- HfTiMn4 (F-43m, no. 216): WC net magnetic moment 2.08 μB/formula unit